Calculated properties

When Y3Cu4Sn2Si2 [Immm] is calculated with r2SCAN meta-GGA, the mean Bader charge (Y) is 1.66 e, the mean Bader charge (Cu) is -0.45 e, the mean Bader charge (Sn) is -0.57 e and the mean Bader charge (Si) is -1.02 e.

We ran r2SCAN meta-GGA on tetragonal Mg$_{5}$Ag$_{4}$Ga$_{4}$ [I4/m] and found that its mean Bader charge (Mg) is 1.50 e, its mean Bader charge (Ag) is -1.69 e and its mean Bader charge (Ga) is -0.18 e.

We ran r2SCAN+rVV10 on tetragonal Eu$_{4}$Bi$_{2}$O [I4/mmm] and found that its mean Bader charge (Eu) is 1.28 e, its mean Bader charge (Bi) is -1.82 e and its mean Bader charge (O) is -1.46 e.

We ran r2SCAN meta-GGA on tetragonal Li$_{2}$RhH$_{4}$ [I4/mmm] and found that its mean Bader charge (Li) is 0.89 e, its mean Bader charge (Rh) is -0.16 e and its mean Bader charge (H) is -0.41 e.

When AlB2-type chromium diboride is calculated with r2SCAN meta-GGA, the mean Bader charge (Cr) is 1.14 e and the mean Bader charge (B) is -0.57 e.

When triclinic BaIrO$_{5}$ [P$\bar{1}$] is calculated with r2SCAN meta-GGA, the mean Bader charge (Ba) is 1.70 e, the mean Bader charge (Ir) is 2.55 e and the mean Bader charge (O) is -0.85 e.

We ran r2SCAN+U+rVV10 on monoclinic MnNp$_{2}$Cl$_{8}$ [C2/m] and found that its mean Bader charge (Mn) is 1.46 e, its mean Bader charge (Np) is 2.08 e and its mean Bader charge (Cl) is -0.70 e.

When tetragonal Y$_{2}$Pd$_{3}$ZnGe$_{4}$ [P$\bar{4}$m2] is calculated with r2SCAN meta-GGA, the mean Bader charge (Y) is 1.77 e, the mean Bader charge (Pd) is -0.91 e, the mean Bader charge (Zn) is 0.19 e and the mean Bader charge (Ge) is -0.25 e.

We ran r2SCAN meta-GGA on orthorhombic Ta$_{2}$Cr$_{4}$Si$_{5}$ [Ibam] and found that its mean Bader charge (Ta) is 1.02 e, its mean Bader charge (Cr) is 0.48 e and its mean Bader charge (Si) is -0.79 e.

When cubic Pt$_{6}$CuGa [Fm$\bar{3}$m] is calculated with r2SCAN meta-GGA, the mean Bader charge (Pt) is -0.25 e, the mean Bader charge (Cu) is 0.51 e and the mean Bader charge (Ga) is 0.99 e.

We ran r2SCAN meta-GGA on rhombohedral LiSr$_{3}$TaO$_{6}$ [R$\bar{3}$c] and found that its mean Bader charge (Li) is 0.91 e, its mean Bader charge (Sr) is 1.59 e, its mean Bader charge (Ta) is 2.93 e and its mean Bader charge (O) is -1.44 e.

We ran r2SCAN meta-GGA on tetragonal MnCuAl$_{2}$ [P4/mmm] and found that its mean Bader charge (Mn) is -0.54 e, its mean Bader charge (Cu) is -1.38 e and its mean Bader charge (Al) is 0.96 e.

We ran r2SCAN meta-GGA on tetragonal ordered Hf$_{0.75}$Ti$_{0.25}$Ir$_{3}$ [P4/mmm] and found that its mean Bader charge (Hf) is 1.90 e, its mean Bader charge (Ti) is 1.64 e and its mean Bader charge (Ir) is -0.61 e.

We ran r2SCAN meta-GGA on Ca2AuGa2 [C2/m] and found that its mean Bader charge (Ca) is 1.37 e, its mean Bader charge (Au) is -1.40 e and its mean Bader charge (Ga) is -0.67 e.

When CaNb2O3(PO4)2 [C2/c] is calculated with r2SCAN meta-GGA, the mean Bader charge (Ca) is 1.67 e, the mean Bader charge (Nb) is 2.97 e, the mean Bader charge (P) is 3.90 e and the mean Bader charge (O) is -1.40 e.

When CsK2TeF [P4/mmm] is calculated with r2SCAN+rVV10, the mean Bader charge (Cs) is 0.74 e, the mean Bader charge (K) is 0.82 e, the mean Bader charge (Te) is -1.51 e and the mean Bader charge (F) is -0.88 e.